Simulation summary

r2SCAN predicts that Pt6CuIn (space group P4/mmm) has an absorptive part of the interband relative permittivity at 3 eV of 12 and an absorptive part of the interband relative permittivity at 5 eV of 5.2.

r2SCAN gives Ga2HfTa3 (space group Fmm2) an absorptive part of the interband relative permittivity at 3 eV of 17 and an absorptive part of the interband relative permittivity at 5 eV of 8.8.

r2SCAN predicts that Nb2VCo9 (space group P4/mmm) has an absorptive part of the interband relative permittivity at 3 eV of 30 and an absorptive part of the interband relative permittivity at 5 eV of 7.6.

r2SCAN gives V3Fe (space group P4/mmm) an absorptive part of the interband relative permittivity at 3 eV of 24 and an absorptive part of the interband relative permittivity at 5 eV of 9.2.

r2SCAN gives NbRu6Y5 (space group Immm) an absorptive part of the interband relative permittivity at 3 eV of 16 and an absorptive part of the interband relative permittivity at 5 eV of 10.

r2SCAN gives Cu2ScSi3 (space group C2/m) an absorptive part of the interband relative permittivity at 3 eV of 18 and an absorptive part of the interband relative permittivity at 5 eV of 9.1.

r2SCAN predicts that Cu2MgNi (space group P4/mmm) has an absorptive part of the interband relative permittivity at 0.5 eV of 49, an absorptive part of the interband relative permittivity at 0.75 eV of 43, an absorptive part of the interband relative permittivity at 1 eV of 35, an absorptive part of the interband relative permittivity at 1.25 eV of 28, an absorptive part of the interband relative permittivity at 1.5 eV of 23 and an absorptive part of the interband relative permittivity at 2 eV of 19.

r2SCAN predicts that Al2Ga4Sn (space group P-1) has an absorptive part of the interband relative permittivity at 0.5 eV of 207, an absorptive part of the interband relative permittivity at 0.75 eV of 142, an absorptive part of the interband relative permittivity at 1 eV of 106, an absorptive part of the interband relative permittivity at 1.25 eV of 69, an absorptive part of the interband relative permittivity at 1.5 eV of 49 and an absorptive part of the interband relative permittivity at 2 eV of 26.

r2SCAN gives CaMg8Sr3 (space group R3m) an absorptive part of the interband relative permittivity at 3 eV of 7.0 and an absorptive part of the interband relative permittivity at 5 eV of 2.0.

r2SCAN gives NdCu4Ag (space group F-43m) an absorptive part of the interband relative permittivity at 0.5 eV of 163, an absorptive part of the interband relative permittivity at 0.75 eV of 53, an absorptive part of the interband relative permittivity at 1 eV of 29, an absorptive part of the interband relative permittivity at 1.25 eV of 13, an absorptive part of the interband relative permittivity at 1.5 eV of 6.9 and an absorptive part of the interband relative permittivity at 2 eV of 19.

r2SCAN gives BiPd6Sc12 (space group Im-3) an absorptive part of the interband relative permittivity at 3 eV of 9.0 and an absorptive part of the interband relative permittivity at 5 eV of 9.0.

r2SCAN gives Ga3Hf (space group Pm-3m) an absorptive part of the interband relative permittivity at 0.5 eV of 73, an absorptive part of the interband relative permittivity at 0.75 eV of 55, an absorptive part of the interband relative permittivity at 1 eV of 38, an absorptive part of the interband relative permittivity at 1.25 eV of 28, an absorptive part of the interband relative permittivity at 1.5 eV of 20 and an absorptive part of the interband relative permittivity at 2 eV of 14.